With DFT-r2SCAN, we obtain for TiNbCrMn in F-43m, #216 a reflectance (450 nm) of 56 %, a reflectance (550 nm) of 56 %, a reflectance (633 nm) of 54 % and a reflectance (650 nm) of 53 %. Calculations on Ba2IrPd3Sb4 in P-4m2, #115 with DFT-r2SCAN yield a reflectance (450 nm) of 35 %, a reflectance (550 nm) of 40 %, a reflectance (633 nm) of 47 % and a reflectance (650 nm) of 48 %. With DFT-r2SCAN, we obtain for TiCu6Zn in C2/m, #12 a reflectance (450 nm) of 64 %, a reflectance (550 nm) of 61 %, a reflectance (633 nm) of 59 % and a reflectance (650 nm) of 59 %. Calculations on TiNb2Au in P4mm, #99 with DFT-r2SCAN yield a reflectance (450 nm) of 53 %, a reflectance (550 nm) of 59 %, a reflectance (633 nm) of 61 % and a reflectance (650 nm) of 62 %. With DFT-r2SCAN, we obtain for Sc5Pd6Cu in Immm a reflectance (450 nm) of 34 %, a reflectance (550 nm) of 38 %, a reflectance (633 nm) of 48 % and a reflectance (650 nm) of 53 %. With DFT-r2SCAN, we obtain for CaAu4Al in Cmcm, #63 a reflectance (450 nm) of 73 %, a reflectance (550 nm) of 78 %, a reflectance (633 nm) of 79 % and a reflectance (650 nm) of 80 %. With DFT-r2SCAN, we obtain for CaAg4Zn2Al in R-3m, #166 a reflectance (450 nm) of 64 %, a reflectance (550 nm) of 65 %, a reflectance (633 nm) of 75 % and a reflectance (650 nm) of 77 %. With r2SCAN+rVV10, we obtain for La4Sb2TeS in Imma, #74 a reflectance (450 nm) of 32 %, a reflectance (550 nm) of 31 %, a reflectance (633 nm) of 28 % and a reflectance (650 nm) of 27 %. Calculations on V2MoRh in P4/mmm, #123 with DFT-r2SCAN yield a reflectance (450 nm) of 59 %, a reflectance (550 nm) of 63 %, a reflectance (633 nm) of 67 % and a reflectance (650 nm) of 68 %. With DFT-r2SCAN, we obtain for tyrrellite (CuCo2Se4) a reflectance (450 nm) of 41 %, a reflectance (550 nm) of 47 %, a reflectance (633 nm) of 45 % and a reflectance (650 nm) of 45 %. With DFT-r2SCAN, we obtain for Ca2LaPd9 in R-3m, #166 a reflectance (450 nm) of 55 %, a reflectance (550 nm) of 57 %, a reflectance (633 nm) of 59 % and a reflectance (650 nm) of 60 %. With DFT-r2SCAN, we obtain for CuZn4 in Cm a reflectance (450 nm) of 66 %, a reflectance (550 nm) of 63 %, a reflectance (633 nm) of 74 % and a reflectance (650 nm) of 74 %. With DFT-r2SCAN, we obtain for Pd8SbTe2 in C2/m a reflectance (450 nm) of 48 %, a reflectance (550 nm) of 57 %, a reflectance (633 nm) of 57 % and a reflectance (650 nm) of 58 %. With DFT-r2SCAN, we obtain for MgIr4Si6 in I-42m, #121 a reflectance (450 nm) of 35 %, a reflectance (550 nm) of 34 %, a reflectance (633 nm) of 34 % and a reflectance (650 nm) of 33 %. Calculations on Sr2PdSi3 in Fmmm, #69 with DFT-r2SCAN yield a reflectance (450 nm) of 34 %, a reflectance (550 nm) of 34 %, a reflectance (633 nm) of 40 % and a reflectance (650 nm) of 41 %. With DFT-r2SCAN, we obtain for FeRhGa2 in P4/mmm a reflectance (450 nm) of 48 %, a reflectance (550 nm) of 50 %, a reflectance (633 nm) of 54 % and a reflectance (650 nm) of 55 %. Calculations on Zn5Ga in P-62m, #189 with DFT-r2SCAN yield a reflectance (450 nm) of 81 %, a reflectance (550 nm) of 74 %, a reflectance (633 nm) of 74 % and a reflectance (650 nm) of 72 %. With DFT-r2SCAN, we obtain for Mg3RhCu2In3 in P-62m, #189 a reflectance (450 nm) of 67 %, a reflectance (550 nm) of 64 %, a reflectance (633 nm) of 65 % and a reflectance (650 nm) of 68 %. Calculations on Ca4Mg3Ag in P4/mmm, #123 with DFT-r2SCAN yield a reflectance (450 nm) of 58 %, a reflectance (550 nm) of 53 %, a reflectance (633 nm) of 61 % and a reflectance (650 nm) of 63 %. With DFT-r2SCAN, we obtain for CrMnRuSn in F-43m, #216 a reflectance (450 nm) of 41 %, a reflectance (550 nm) of 45 %, a reflectance (633 nm) of 48 % and a reflectance (650 nm) of 49 %. With DFT-r2SCAN, we obtain for Ca2Pd5Bi in I4mm, #107 a reflectance (450 nm) of 49 %, a reflectance (550 nm) of 53 %, a reflectance (633 nm) of 51 % and a reflectance (650 nm) of 52 %. With DFT-r2SCAN, we obtain for Hf3Zr4Co2 in C2/m, #12 a reflectance (450 nm) of 51 %, a reflectance (550 nm) of 55 %, a reflectance (633 nm) of 55 % and a reflectance (650 nm) of 55 %. With DFT-r2SCAN, we obtain for Sr3Pd4Ge4 in I-43m, #217 a reflectance (450 nm) of 42 %, a reflectance (550 nm) of 54 %, a reflectance (633 nm) of 52 % and a reflectance (650 nm) of 51 %. Calculations on PtCuSb4 in P21/c with DFT-r2SCAN yield a reflectance (450 nm) of 62 %, a reflectance (550 nm) of 59 %, a reflectance (633 nm) of 61 % and a reflectance (650 nm) of 61 %. With DFT-r2SCAN, we obtain for C14 ScRu2 a reflectance (450 nm) of 61 %, a reflectance (550 nm) of 64 %, a reflectance (633 nm) of 68 % and a reflectance (650 nm) of 69 %. Calculations on Ca6CuGa5 in Cmmm, #65 with DFT-r2SCAN yield a reflectance (450 nm) of 54 %, a reflectance (550 nm) of 59 %, a reflectance (633 nm) of 65 % and a reflectance (650 nm) of 65 %. Calculations on Mg4PdGa3 in P4/mmm with DFT-r2SCAN yield a reflectance (450 nm) of 66 %, a reflectance (550 nm) of 80 %, a reflectance (633 nm) of 84 % and a reflectance (650 nm) of 85 %. With DFT-r2SCAN, we obtain for ZrTi2Rh2In3 in Amm2, #38 a reflectance (450 nm) of 53 %, a reflectance (550 nm) of 54 %, a reflectance (633 nm) of 56 % and a reflectance (650 nm) of 58 %. With DFT-r2SCAN, we obtain for Ru2RhGa3 in P4/mmm a reflectance (450 nm) of 42 %, a reflectance (550 nm) of 40 %, a reflectance (633 nm) of 38 % and a reflectance (650 nm) of 38 %. With DFT-r2SCAN, we obtain for Sc2MgIn5 in Pbam a reflectance (450 nm) of 59 %, a reflectance (550 nm) of 67 %, a reflectance (633 nm) of 71 % and a reflectance (650 nm) of 70 %. With DFT-r2SCAN, we obtain for MoPt2 in Cmcm, #63 a reflectance (450 nm) of 65 %, a reflectance (550 nm) of 65 %, a reflectance (633 nm) of 63 % and a reflectance (650 nm) of 62 %. Calculations on Ca4Cu2Zn3 in C2/m, #12 with DFT-r2SCAN yield a reflectance (450 nm) of 62 %, a reflectance (550 nm) of 66 %, a reflectance (633 nm) of 75 % and a reflectance (650 nm) of 75 %.